DFT results

Cu₅LiF₁₂ (Cmmm) was studied in r²SCAN, where its partial DOS of Cu 3d states at E_F per eV and Cu atom equals 0.76 and its partial DOS of F 2p states at E_F per eV and F atom equals 0.10.
Pd₃YSr₂Sb₄ (P4̄m2) was studied in r2SCAN+rVV10, where its partial DOS of Sr 4d states at E_F per eV and Sr atom equals 0.20, its partial DOS of Y 4d states at E_F per eV and Y atom equals 0.57, its partial DOS of Pd 4d states at E_F per eV and Pd atom equals 0.49, its partial DOS of Sb 5s states at E_F per eV and Sb atom equals 0.055 and its partial DOS of Sb 5p states at E_F per eV and Sb atom equals 0.53.